r2SCAN+rVV10 run on InSnSbSe (R3m) finished: C_V,m at 50 K = 50.4 J/(mol K), C_V,m at 100 K = 80.4 J/(mol K), C_V,m at 200 K = 94.0 J/(mol K), C_V,m at 298 K = 97.2 J/(mol K), C_V,m at 600 K = 99.2 J/(mol K), C_V,m at 1000 K = 99.6 J/(mol K)
DFT-r2SCAN run on trigonal Ca5Ta4O15 (P-3c1) finished: C_V,m at 50 K = 70 J/(mol K), C_V,m at 100 K = 202 J/(mol K), C_V,m at 200 K = 377 J/(mol K), C_V,m at 298 K = 466 J/(mol K), C_V,m at 600 K = 557 J/(mol K), C_V,m at 1000 K = 583 J/(mol K)
DFT-r2SCAN run on hexagonal Sr5(AsO4)3F (P6_3/m) finished: C_V,m at 50 K = 99 J/(mol K), C_V,m at 100 K = 220 J/(mol K), C_V,m at 200 K = 344 J/(mol K), C_V,m at 298 K = 407 J/(mol K), C_V,m at 600 K = 483 J/(mol K), C_V,m at 1000 K = 508 J/(mol K)
r2SCAN+U run on BaCe(CO3)2F (R-3m) finished: C_V,m at 50 K = 50 J/(mol K), C_V,m at 100 K = 107 J/(mol K), C_V,m at 200 K = 158 J/(mol K), C_V,m at 298 K = 185 J/(mol K), C_V,m at 600 K = 232 J/(mol K), C_V,m at 1000 K = 255 J/(mol K)